formula	symmetry	system	theory	result
hexagonal La2O3	P-3m1, #164	point defect Sr_La	HSE06	net spin magnetic moment ms at defect charge 0 1 μB; net spin magnetic moment ms at defect charge -1 0 μB
PdIBr4	P-1, #2	-	r2SCAN+rVV10	abs(m_spin) on Pd (SOC) 0.50 μB